Within DFT (LDA), cubic perovskite KNiF3 (Pm-3m, no. 221) is found to have a total magnetic moment of 0.00 μB/formula unit.
Within DFT (r2SCAN), tetragonal CaRhAl4Si2 (P4/mmm, no. 123) is found to have a total magnetic moment per formula unit of 0.00 μB.
Within DFT (PBE), orthorhombic Li3B2H (Cmcm, no. 63) is found to have a total magnetic moment of 0.00 μB/formula unit.
tetragonal SrLa2Se4 (I-42d, no. 122) was studied in hybrid DFT (HSE06), where its magnetic moment per formula unit equals 0.00 μB.
Within DFT (r2SCAN), hexagonal MoOsB4 (P-6m2, no. 187) is found to have a net magnetic moment of 0.00 μB/formula unit.
Within BLYP, hexagonal Mn2CoN (P-6m2, no. 187) (remark: another spin order may be lower) is found to have a net moment of 2.15 μB/formula unit.
TlAsSe2 (Cc) was studied in r2SCAN+rVV10, where its magnetic moment per formula unit equals 0.00 μB.
Within r2SCAN+U+rVV10, triclinic Li2Mo2O7 (P-1, no. 2) is found to have a magnetic moment of 0.00 μB/formula unit.
cubic LaPd3S4 (Pm-3n, no. 223) was studied in DFT (r2SCAN), where its net moment equals 0.00 μB/formula unit.
monoclinic AlW2MoO8 (P2/c, no. 13) was studied in r2SCAN+U, where its total moment μ_tot equals 0.00 μB per formula unit.
Within r2SCAN+rVV10, HgSb2Se4 (C2/m) is found to have a magnetic moment of 0.00 μB per formula unit.
Within DFT (r2SCAN), Pd5AlTe (P4/mmm) is found to have a net moment per formula unit of 0.00 μB.
Within DFT (r2SCAN), HfOsAs (P-62m) is found to have a total spin moment of 0.00 μB per formula unit.
rhombohedral Bi2S3 (R-3m, no. 166) was studied in HSE06+D3, where its net magnetic moment equals 0.00 μB/formula unit.
Within hybrid DFT (HSE06), 3C-GaP is found to have a net magnetic moment of 0.00 μB/formula unit.
Within DFT (PBEsol), Zr2FePt3 (R-3m) (remark: doubtful; another spin order may be lower) is found to have a total magnetic moment per formula unit of 1.82 μB.
Within hybrid DFT (HSE06), orthorhombic Ti2O3(SO4) (F222, no. 22) is found to have a net moment per formula unit of 0.00 μB.
Within mBEEF, cubic Co3Ge (Pm-3m, no. 221) is found to have a magnetic moment of 4.73 μB per formula unit.
Within r2SCAN+rVV10, orthorhombic Ir2Te2ICl (Pmm2, no. 25) is found to have a total moment μ_tot of 0.00 μB per formula unit.
Within r2SCAN+rVV10, cubic GeSi7 (P-43m, no. 215) is found to have a magnetic moment of 0.00 μB/formula unit.
Within WC, hexagonal TiCo7 (P-6m2, no. 187) (remark: doubtful) is found to have a total magnetic moment of 8.26 μB per formula unit.
MnCo5Pd2 (I4/mmm) was studied in r2SCAN+rVV10 (remark: another spin order may be lower), where its magnetic moment per formula unit equals 14.02 μB.
Within HSE06+D3, Nb2WO6(SeO3)2 (C2) is found to have a magnetic moment of 0.00 μB/formula unit.
tetragonal Zr2P3S (P4mm, no. 99) was studied in r2SCAN+rVV10, where its total magnetic moment per formula unit equals 0.00 μB.